crystal, space group, system, method, remark, heat of formation [eV per atom]
hexagonal Ag5Pd, P-62m, -, PET-OMAD-S (machine-learned potential), -, 0.0
hexagonal Sc4InBiN2, P-6m2, -, r²SCAN, -, -1.3
rhombohedral Ag2CaSrCl6, R3, -, r²SCAN, -, -1.9
Mg2Ge2As3P, C2, -, r2SCANh, -, -0.4
tetragonal LaMg6Ag2, P4/mmm, -, r²SCAN, -, -0.1
orthorhombic AgTaWMo, Cmm2, -, HSE06, -, 0.3
triclinic Cu3CdFeGaTa2O12, P-1, -, r2SCAN+U, -, -1.9
La2In, Pnma, -, r²SCAN, -, -0.5
triclinic Sr4As2ClBr, P-1, "ordered, space group P-1", GGA-PBEsol, doubtful: it relaxed to a cell whose proportions differ from the given one's by over 8%, -1.7
monoclinic K2CuP4O12, Cc, -, r²SCAN, -, -2.2
monoclinic PdSnSe3, C2/m, -, vdW-DF, doubtful: it includes the strain energy of another functional's geometry, -0.2
triclinic Na3Li3Mn2(CO3)2(PO4)2, P1, -, r2SCAN+U, -, -2.3
orthorhombic HfCrSn2, Immm, -, r²SCAN, -, -0.1
monoclinic Eu2O2(SO4), C2/c, -, optB88-vdW, -, -2.6
hexagonal RaTaSe3, P63/mmc, -, r2SCAN+rVV10, -, -1.5
orthorhombic NbCuNi6, Cmmm, -, GGA-PBEsol, -, -0.1
InAu2Sb, R-3m, -, PET-OMAD-S (machine-learned potential), -, 0.0
tetragonal InGaAsP, P-4m2, -, r²SCAN, -, -0.4
cubic Sc6LuGaO, F-43m, -, LAK, doubtful: it includes the strain energy of another functional's geometry, -0.7
orthorhombic Ti3BeB5, Imma, -, r²SCAN, -, -1.0
monoclinic Co2IrSn, P21/m, -, r²SCAN, -, 0.1
orthorhombic CdBe3S3Se, Pmm2, -, r²SCAN, -, -1.0
Ta3NbV2N6, P-6, -, LDA, -, -1.5
cubic Pb3SnS4, Pm-3m, -, LDA, -, -0.7